Simulation summary

1. MgPt$_7$ [Fm$\bar{3}$m, no. 225]: DFT (r2SCAN) calculated band gap 0.0 eV
2. InGa$_2$N$_3$ [Imm2, no. 44], under 7.5 GPa pressure: SCAN0 calculated band gap 3.0 eV
3. ZrS2 [P63mc], +2% uniaxial strain along [11-20]: HISS calculated band gap 2.3 eV [measured: unstrained ZrS2 (1T, P-3m1): band gap = 1.68 eV]
4. La$_2$AlInO$_6$ [R$\bar{3}$, no. 148]: M06-SX calculated band gap 6.5 eV